Simulation summary

With r²SCAN, we obtain for tetragonal ZnLiCsS2 [I-4m2, tetragonal] a cell volume (10 atoms) of 231.4 Å³ and a volume per atom of 23.14 Å³. With GGA-PBEsol, we obtain for tetragonal AlIn4AsSb4 [I-4m2, tetragonal] a volume of the unit cell of 645.0 Å³ and a number of formula units Z of 2. With GGA-PBE, we obtain for trigonal Sn7NaK [P3m1, trigonal] a cell volume V (Z = 1) of 280.1 Å³ and a volume per atom of 31.12 Å³. Calculations on In3GaPSb3 [Amm2] with MACE-MPA-0 (machine-learned potential) yield a unit-cell volume (16 atoms) of 516.2 Å³. Calculations on rhombohedral MgTe [R3m, rhombohedral] with r2SCAN+D4 yield a unit cell volume (hexagonal axes, 18 atoms) of 601.8 Å³. Calculations on trigonal MgZnSeTe [P3m1, trigonal] with RPBE yield a unit cell volume (4 atoms) of 118.6 Å³ and a volume per atom of 29.65 Å³. Calculations on 2H-BaNiO3 [P63/mmc] with r²SCAN yield a cell volume of 132.1 Å³ and a number of formula units Z of 2. With r2SCAN+rVV10, we obtain for α-Hf2O(PO4)2 [C2/m] a unit cell volume (52 atoms) of 666.1 Å³. With GGA-PBEsol, we obtain for tetragonal Al4AsO3 [I4/mmm, tetragonal] a conventional cell volume (Z = 2) of 210.9 Å³ and a volume per atom of 13.18 Å³. With r2SCAN+rVV10, we obtain for monoclinic Ho2CeK3S6 [C2/m, monoclinic] a volume of the conventional unit cell (Z = 2) of 625.4 Å³. Calculations on cubic PdSrF6 [Fm-3m, cubic] with r²SCAN yield a unit cell volume of 638.2 Å³ and a number of atoms in the cell of 32. With r2SCAN+rVV10, we obtain for PtNi8CuSn2 [P3m1] a unit cell volume (12 atoms) of 147.7 Å³. With PET-MAD-S 1.6 (machine-learned potential), we obtain for orthorhombic PtRu7 [Fmm2, orthorhombic] a unit cell volume (Z = 4) of 438.9 Å³. Calculations on orthorhombic CuAgAs2S2 [Pmn2_1, orthorhombic] with GGA-PBEsol yield a volume of the unit cell of 249.2 Å³ and a number of formula units Z of 2. With r2SCAN+SOC, we obtain for trigonal Bi2Pb7 [P-31m, trigonal] a cell volume of 284.4 Å³ and a number of atoms in the cell of 9. Calculations on cubic Pd2Cd [Fd-3m, cubic] with r²SCAN yield a cell volume V (24 atoms) of 412.9 Å³ and a volume per atom of 17.20 Å³.